crystal & symmetry & theory & remark & result \\
\hline
monoclinic Sr8Ag7CuAs8O32 & C2 & r2SCANh & - & volume of the unit cell 1679 Å³; number of atoms in the cell 112 \\
orthorhombic AgPtK & Imma & r2SCAN+rVV10 & - & volume of the unit cell 248.5 Å³; number of formula units Z 4 \\
cubic Mg2KRbF6 & Fm-3m & PBE+D4 & - & volume of the conventional unit cell 553.4 Å³; number of formula units Z 4 \\
trigonal YLa3S6 & P3m1 & HSE06 & - & unit-cell volume (10 atoms) 257.8 Å³; volume per atom 25.78 Å³ \\
trigonal Bi5SbTe6 & P3m1 & PBE+D3(BJ) & - & unit cell volume (Z = 1) 400.4 Å³; volume per atom 33.36 Å³ \\
L12 Co3Nb & - & MACE-MPA-0 (machine-learned potential) & - & unit cell volume 48.65 Å³; number of formula units Z 1 \\
orthorhombic Al2GaSb3 & Imm2 & PET-OMAD-S (machine-learned potential) & - & cell volume (Z = 2) 347.1 Å³ \\
Cd2Zn3S3Se2 & Imm2 & LDA & - & volume of the conventional unit cell (20 atoms) 441.7 Å³; volume per atom 22.08 Å³ \\
tetragonal ZnMn2Sr2As3 & I4mm & PBEsol & not the ground state & volume of the conventional unit cell (Z = 2) 343.2 Å³ \\
orthorhombic ZnPdLa & Pnma & HSE12s & - & conventional cell volume (Z = 4) 264.8 Å³ \\
tetragonal CdAg2GeTe4 & I-42m & PBEsol & - & conventional cell volume 499.5 Å³; number of formula units Z 2 \\
orthorhombic SbAlPAs & Pmm2 & PBEsol & - & conventional cell volume (Z = 1) 85.03 Å³ \\